Computed values

With BEEF-vdW, we obtain for La<sub>6</sub>Rh<sub>11</sub>PtGa<sub>3</sub>As<sub>9</sub> [C222] a N(E) within ~0.4 eV of E<sub>F</sub> of 0.685 states/eV per atom.
Calculations on a neutral Ba-site vacancy (V<sub>Ba</sub>) (12-fold site) in Ba<sub>5</sub>Bi<sub>3</sub>O [Fmmm] (simulation box of 36 atoms) with r2SCAN+D3(BJ) yield a N(E) within ~0.4 eV of E<sub>F</sub> of 0.191 states/eV per atom.
With WC, we obtain for a neutral Mg-site vacancy (V<sub>Mg</sub>) (site 1 of 3) in SrMg<sub>6</sub>Al<sub>2</sub> [P4/mmm] (simulation box of 72 atoms) a N(E) within ~0.4 eV of E<sub>F</sub> of 0.456 states/eV per atom.
Calculations on Ta3W2Mo [Cmmm] with PBEsol yield a N(E) within ~0.4 eV of E<sub>F</sub> of 0.743 states/eV per atom.
Calculations on As incorporated on the Ge sublattice (As<sub>Ge</sub>) (6-fold site) in HfGe<sub>2</sub> (hafnium digermanide) [C2/c] (sublattice concentration 1/20) with PBEsol yield a N(E) within ~0.4 eV of E<sub>F</sub> of 0.323 states/eV per atom.
With PBEsol, we obtain for LaIr [C2/m] a N(E) within ~0.4 eV of E<sub>F</sub> of 0.980 states/eV per atom.
With HSE03, we obtain for Sn incorporated on the Cr sublattice (Sn<sub>Cr</sub>) (next to 4 Cr and 4 Ti) in TiCr<sub>2</sub>Mn [F-43m] (sublattice concentration 1/16) a N(E) within ~0.4 eV of E<sub>F</sub> of 0.589 states/eV per atom.
With r2SCAN+D3(BJ), we obtain for P incorporated on the S sublattice (P<sub>S</sub>) (site 1 of 3) in MoReS<sub>3</sub>Te [Pm] (x_P = 8.33%) (remark: doubtful: the cells may differ in a second way, such as a distortion that only some of them made, so their differences needn't come from the stated change) a N(E) within ~0.4 eV of E<sub>F</sub> of 0.334 states/eV per atom.
Calculations on a neutral O-site vacancy (V<sub>O</sub>) (next to 1 Al and 1 Ti) in Sr<sub>3</sub>Ti<sub>2</sub>AlO<sub>9</sub> [P-3m1] (simulation box of 45 atoms) with BEEF-vdW yield a N(E) within ~0.4 eV of E<sub>F</sub> of 0.275 states/eV per atom.
With r2SCAN+D3(BJ), we obtain for Sc2SeO [R-3m] a N(E) within ~0.4 eV of E<sub>F</sub> of 0.288 states/eV per atom.
Calculations on a neutral Ba self-interstitial (Ba<sub>i</sub>) in Ba<sub>2</sub>Au<sub>4</sub>AlGe<sub>3</sub> [P-4m2] (simulation box of 30 atoms) with PBEsol yield a N(E) within ~0.4 eV of E<sub>F</sub> of 0.429 states/eV per atom.
Calculations on Ti<sub>5</sub>CrMn<sub>6</sub> [Immm] (uniaxial strain ε = +3% along [010]) with revTPSS yield a N(E) within ~0.4 eV of E<sub>F</sub> of 0.999 states/eV per atom.
Calculations on LiNa2F4 [Fd-3m] with LDA yield a N(E) within ~0.4 eV of E<sub>F</sub> of 1.689 states/eV per atom.
With r2SCAN, we obtain for Co<sub>2</sub>Ni<sub>3</sub>Si<sub>10</sub> [Immm] (biaxial ε<sub>∥</sub> = -1.2%, (001) plane) a N(E) within ~0.4 eV of E<sub>F</sub> of 0.146 states/eV per atom, a strain energy of 4.285 meV/atom and a direction-averaged in-plane stress σ<sub>ip</sub> (positive for tension) of -4.544 GPa.
With r2SCAN, we obtain for Fe incorporated on the Si sublattice (Fe<sub>Si</sub>) in Nb<sub>5</sub>Si<sub>3</sub> (pentaniobium trisilicide) [P6<sub>3</sub>/mcm] (sublattice concentration 1/12) a N(E) within ~0.4 eV of E<sub>F</sub> of 0.666 states/eV per atom.
With PBEsol, we obtain for Mn<sub>3</sub>Fe<sub>7</sub>Ni<sub>2</sub>Pd<sub>2</sub> [P4mm] (remark: doubtful) a N(E) within ~0.4 eV of E<sub>F</sub> of 1.041 states/eV per atom, a spin polarization near E<sub>F</sub> of -6.81 % and a largest local spin magnetic moment μ<sub>spin</sub> of 2.718 μB.